Simulation summary

SrPbHgO2Cl2 in Cm; DFT (r2SCAN); G: 16.0 GPa; Young's modulus E: 42.6 GPa; Poisson's ratio (μ): 0.33; mass density: 6.43 g cm⁻³; bulk modulus under hydrostatic loading: 42.4 GPa; universal anisotropy index A^U: 0.39